Calculated properties

spin-polarised G0W0 from r²SCAN run on KNiCrF₆ (space group F4̄3m), start: r²SCAN finished: energy separation from the CBM up to the lowest empty d state in one-shot GW on r2SCAN = 0.00 eV